{"compound": "GeMgP2", "space_group": "P-4m2, #115", "method": "r2SCAN meta-GGA", "Bader partial charge averaged over Mg sites [e]": 1.62, "Bader partial charge averaged over Ge sites [e]": 0.79, "Bader partial charge averaged over P sites [e]": -1.20}
{"compound": "RbMgCrI6", "space_group": "P312", "method": "HSE06 hybrid DFT", "remark": "doubtful", "mh* (harmonic average over directions) [m0]": 0.773}
{"compound": "ordered Ga0.875Al0.125Sb", "space_group": "F-43m, #216", "system": "C substitutional on Sb (C_Sb), atomic position 16e: 0.37, 0.37, 0.37", "method": "r2SCAN+rVV10 with HSE06 band edges", "(0/-) acceptor level above the valence band [eV]": 0.02, "(0/-) acceptor level below the conduction band [eV]": 0.91}
{"compound": "As3Cd2CsMg2", "space_group": "P4mm, #99", "method": "DFT (PBEsol)", "lowest optical-branch frequency at the BZ center (negative for an imaginary mode) [cm⁻¹]": 40.29}
{"compound": "ordered Ge0.5Si0.5O2", "space_group": "Cmmm, #65", "system": "temperature: 300, grain: 20", "method": "r2SCAN meta-GGA", "c-axis phonon thermal conductivity κph at T = 300 K (Boltzmann transport equation, r²SCAN meta-GGA) [W/m·K]": 68.59}
{"compound": "ScTeZr", "space_group": "P4/nmm, #129", "method": "r2SCAN meta-GGA", "DOS at EF with SOC [per eV per atom]": 0.65}
{"compound": "Mg2ZnTeO6", "space_group": "R3", "method": "r2SCAN meta-GGA", "largest thickness-shear coupling k² [%]": 9.3, "highest transverse thin-film piezoelectric coefficient e31,f [C/m²]": 0.87, "maximum energy harvesting figure of merit [GPa]": 8.6}
{"compound": "amorphous Al25.6Si12O62.4", "method": "r2SCAN+rVV10", "remark": "a learned potential made the glass; this method failed its lab check; its conductivities tend to be low", "Allen–Feldman thermal conductivity κAF at 300 K [W/m·K]": 1.20, "coefficient of thermal diffusivity at 300 K [mm²/s]": 0.547}
{"compound": "CaGeO3 garnet", "system": "native Ca interstitial (Ca_i), at the allowed chemical potentials that minimize its formation energy", "method": "r2SCAN with HSE06 band edges", "formation energy at the VBM for charge state 0 [eV]": 6.28}
{"compound": "CsS3SiTl", "space_group": "P-1, #2", "method": "HSE06 hybrid DFT", "computed smallest direct gap [eV]": 3.49, "computed band gap in the presence of spin-orbit coupling [eV]": 3.22, "computed min. direct gap (incl. SOC) [eV]": 3.31}
{"compound": "As6CdGe3MgZn", "space_group": "P1, #1", "method": "DFT (PBEsol)", "DOS within ~0.4 eV of EF [states/eV per atom]": 0.169, "Hill shear modulus [GPa]": 25.72, "polycrystalline Young's modulus (Hill) [GPa]": 67.56, "maximum phonon frequency at Γ (simulation cell) [cm⁻¹]": 313.3, "alloy formation enthalpy from the C2 parent compounds MgZn2Ge3As6 and MgCd2Ge3As6 [meV/atom]": 3.496, "Voigt-Reuss-Hill Poisson ratio ν_VRH": 0.314}
{"compound": "ordered Mg0.5Cd0.5Se", "space_group": "Cm, #8", "method": "r2SCAN+rVV10 and r2SCAN", "remark": "signs depend on the cell's orientation", "e11 coefficient [C/m²]": -0.15, "e12 coefficient [C/m²]": 0.19, "e13 coefficient [C/m²]": -0.01, "e15 coefficient [C/m²]": -0.26, "e24 coefficient [C/m²]": 0.07, "e26 coefficient [C/m²]": 0.15}
{"compound": "Cu5Si", "space_group": "C2/m, #12", "method": "DFT (PBEsol)", "DOS within ~0.2 eV of EF [states/eV per atom]": 0.293}
{"compound": "Na2GeTeS4", "space_group": "I-4", "method": "r2SCAN meta-GGA", "E_f [eV per atom]": -0.70}
{"compound": "Hf2InTi2", "space_group": "Pmmn, #59", "system": "SL with (m, n) = (2, 2)", "method": "DFT (PBEsol)", "E_f [eV per atom]": -0.08}
{"compound": "EuGe3Pt", "space_group": "I4mm, #107", "method": "r2SCAN meta-GGA", "spectral reflectance R(λ) at 450 nm [%]": 50, "spectral reflectance R(λ) at 550 nm [%]": 50, "spectral reflectance R(λ) at 633 nm [%]": 54, "spectral reflectance R(λ) at 650 nm [%]": 55}